{"formula": "CoPd3", "sg": "#139", "xc": "EAM (force field)", "unit cell volume [Å³]": 111.6, "number of formula units Z": 2, "volume per atom [Å³]": 13.96}
{"formula": "WMo2S3Se3", "sg": "#8", "xc": "PBE+D3(BJ)", "unit cell volume (Z = 2) [Å³]": 331.5, "volume per atom [Å³]": 18.41}